{"formula": "θ-copper dialuminide", "sg": "I4/mcm, No. 140", "case": "S interstitial defect (S_{i})", "xc": "DFT (r2SCAN)", "interstitial sulfur binding energy [eV]": -0.14, "partial atomic volume of a single added S atom [Å^3]": 24.3, "change in total magnetization of the cell upon insertion of one S atom [μB]": 0.00}